First-principles data

r2SCAN+rVV10 predicts that monoclinic C9H10AgNO2 (P21) has a volume of the conventional unit cell of 422.7 Å³ and a number of formula units Z of 2.

GGA-PBEsol gives triclinic Cd2MgS4Se2Zn3 (P1) a unit cell volume of 270.0 Å³ and a number of formula units Z of 1.